Simulation summary

- Ruddlesden-Popper Zn2K3F7: DFT (r2SCAN) volume of the unit cell (24 atoms) 345.9 Å³
- NbOs2Al [Fm-3m]: DFT (LDA) conventional cell volume (16 atoms) 233.7 Å³
- NbScMg4O8 [I-4, #82]: DFT (PBE) cell volume V 385.8 Å³, number of formula units Z 2
- WP2 [Cmc2_1, #36]: DFT (PBEsol) unit cell volume 173.7 Å³, number of atoms in the cell 12
- GaCe3 [Pm-3m, #221]: SevenNet-l3i5 (machine-learned potential) volume of the conventional unit cell 101.0 Å³, number of atoms in the cell 4, volume per atom 25.25 Å³
- Gd2O2Se [P-3m1, #164]: SevenNet-0 (machine-learned potential) volume of the unit cell 91.56 Å³, number of atoms in the cell 5
- Sr3STe2 [P-3m1, #164]: DFT (r2SCAN) volume of the conventional unit cell 204.9 Å³, number of atoms in the cell 6
- NbRbO3 [P4mm, #99]: SevenNet-l3i5+D3(BJ) (machine-learned potential) unit cell volume (5 atoms) 83.57 Å³
- NbTaC2 [P4/mmm, #123]: SevenNet-l3i5 (machine-learned potential) unit cell volume 45.34 Å³, number of atoms in the cell 4
- NaLiZnTe2 [P3m1]: optB86b-vdW cell volume (Z = 1) 130.6 Å³
- Rh3W [Pm-3m, #221]: vdW-DF3-opt2 unit-cell volume 56.60 Å³, number of atoms in the cell 4
- AuBa2O2I [R-3m, #166]: BEEF-vdW cell volume V (hexagonal axes, Z = 3) 541.2 Å³
- In3Mg2La [P6_3/mmc, #194]: DFT (r2SCAN) volume of the unit cell (Z = 2) 310.2 Å³, volume per atom 25.85 Å³
- In4PAs2Sb [R3m, #160]: GFN1-xTB (tight binding) volume of the unit cell (hexagonal axes) 699.9 Å³, number of formula units Z 3
- CuLaBaTe3 [Pnma, #62]: HSEsol volume of the unit cell (Z = 4) 783.1 Å³
- Co2Tb4C3 [P2/m, #10]: DFT (r2SCAN) conventional cell volume (18 atoms) 321.7 Å³, volume per atom 17.87 Å³
- SiOI2 [Cmc2_1, #36]: r²SCAN+rVV10 cell volume V 570.4 Å³, number of formula units Z 4
- ZrSn2HfS8 [C2/m, #12]: PET-OMAD-S (machine-learned potential) conventional cell volume 547.3 Å³, number of atoms in the cell 24
- Ga2AlP3 [I-4m2, #119]: GFN1-xTB (tight binding) unit-cell volume (Z = 2) 265.3 Å³
- IrCuO4 [Cmmm, #65]: DFT (r2SCAN) conventional cell volume (12 atoms) 122.6 Å³
- AlNiSc2 [P4/mmm, #123]: AM05 conventional cell volume 68.53 Å³, number of formula units Z 1
- CaPbB2O6 [R-3, #148]: DFT (r2SCAN) cell volume (hexagonal axes, Z = 3) 349.8 Å³
- Pb3Co9Pr3Si2 [P-62m, #189]: DFT (PBE) cell volume V 282.7 Å³, number of formula units Z 1
- ReNbS2Se2 [R3m, #160]: PBE+D3(BJ) unit cell volume (hexagonal axes, Z = 3) 334.0 Å³, volume per atom 18.55 Å³